Calculated properties

crystal, space group, system, theory, "DMFT magnetic-ion character of the band-edge states (lesser of the two edge values, 0 if there is no gap or a broad band defines it) [%]", electronic heat capacity coefficient by DMFT [mJ/(mol K²)]
Ti4MnCo3, Im-3m, "double counting: fixed, bands: r2scan, kelvin: 600", r2SCAN+DMFT at 600 K with a fixed double counting, 0.00, 19.2
FeB2, R-3m, "double counting: fixed, bands: pbesol, kelvin: 600", PBEsol+DMFT at 600 K with a fixed double counting, 0.00, 18
V3CAs, Cmcm, -, r2SCAN+DMFT at 600 K with a fixed double counting, 0.00, 9.90
La3NiZn3, Imm2, -, PBEsol+DMFT at 600 K with a fixed double counting, 0.00, 14.42